| Formula | Space group | Theory | Remark | Mixing energy relative to AlP and AlN in the F-43m structure [meV atom⁻¹] |
|---|---|---|---|---|
| cubic Al4P3N | P-43m, No. 215 | HSE06 | doubtful: it includes the strain energy of another functional's geometry | 192.9 |